compound; space group; theory; result
Hf2NZr; No. 129; PET-OMat-S (machine-learned potential); volume of the unit cell (Z = 2) 139.5 Å³
Ag3Au3In; No. 176; r²SCAN; "volume of the unit cell 250.3 Å³; number of atoms in the cell 14"
Fe3Co4Al; Im-3m; r²SCAN; "volume of the unit cell 182.4 Å³; number of formula units Z 2"
AlGaLu2O12W2; No. 147; PBEsol; volume of the unit cell (18 atoms) 201.0 Å³
Cs2F6Rb3Tl; No. 12; r²SCAN; volume of the unit cell (24 atoms) 571.4 Å³
Ba2O6TiZr; No. 225; r²SCAN; "volume of the unit cell 549.5 Å³; number of atoms in the cell 40; volume per atom 13.74 Å³"
IrLu5Pb2; No. 46; r²SCAN; "volume of the unit cell (Z = 4) 823.7 Å³; volume per atom 25.74 Å³"
Hg6Pb2SSe4Te3; No. 42; r²SCAN; volume of the unit cell (64 atoms) 2155 Å³